In2TiO3 (space group Pnma) / r2SCAN+U / V_zz(Ti) 3.54 ×10²¹ V/m² / titanium electric field gradient (EFG) asymmetry parameter 0.30 / magnitude of e²qQ/h at the Ti site 21.1 MHz / frequency of the uppermost Ti NQR line 4.49 MHz
Tl3La2NpTe6 (space group C2/m) / r2SCAN+rVV10 / V_zz(La) 1.37 ×10²¹ V/m² / lanthanum electric field gradient (EFG) asymmetry parameter 0.14 / magnitude of e²qQ/h at the La site 6.82 MHz / frequency of the uppermost La NQR line 1.46 MHz
CaPbTi2O6 (space group Amm2) / DFT (r2SCAN) / V_zz(Ca) 2.12 ×10²¹ V/m² / calcium electric field gradient (EFG) asymmetry parameter 0.33 / magnitude of e²qQ/h at the Ca site 2.10 MHz / frequency of the uppermost Ca NQR line 0.444 MHz / V_zz(Pb) -17.8 ×10²¹ V/m² / lead electric field gradient (EFG) asymmetry parameter 0.94
Nb3SeI4Cl3 (space group P3m1) / r2SCAN+rVV10 / V_zz(Nb) -8.84 ×10²¹ V/m² / niobium electric field gradient (EFG) asymmetry parameter 0.06 / magnitude of e²qQ/h at the Nb site 68.4 MHz / frequency of the uppermost Nb NQR line 11.4 MHz / V_zz(Se) -3.96 ×10²¹ V/m² / selenium electric field gradient (EFG) asymmetry parameter 0.00
Sc2MgZr2 (space group P-3m1) / DFT (r2SCAN) / V_zz(Sc) 0.14 ×10²¹ V/m² / scandium electric field gradient (EFG) asymmetry parameter 0.00 / magnitude of e²qQ/h at the Sc site 0.753 MHz / frequency of the uppermost Sc NQR line 0.161 MHz / V_zz(Mg) -1.72 ×10²¹ V/m² / magnesium electric field gradient (EFG) asymmetry parameter 0.00
Mn2CoIr (space group I-4m2) / DFT (r2SCAN) / V_zz(Co) 1.50 ×10²¹ V/m² / cobalt electric field gradient (EFG) asymmetry parameter 0.00 / magnitude of e²qQ/h at the Co site 15.2 MHz / frequency of the uppermost Co NQR line 3.26 MHz
Y3NiIn2Ga3 (space group P-62m) / DFT (r2SCAN) / V_zz(In) -16.4 ×10²¹ V/m² / indium electric field gradient (EFG) asymmetry parameter 0.00 / magnitude of e²qQ/h at the In site 306 MHz / frequency of the uppermost In NQR line 51.0 MHz / V_zz(Ga) -5.39 ×10²¹ V/m² / gallium electric field gradient (EFG) asymmetry parameter 0.87
CrOF3 (space group P41) / r2SCAN+U / V_zz(Cr) 6.94 ×10²¹ V/m² / chromium electric field gradient (EFG) asymmetry parameter 0.42 / magnitude of e²qQ/h at the Cr site 25.2 MHz / frequency of the uppermost Cr NQR line 13.0 MHz / V_zz(O) 2.83 ×10²¹ V/m² / oxygen electric field gradient (EFG) asymmetry parameter 0.89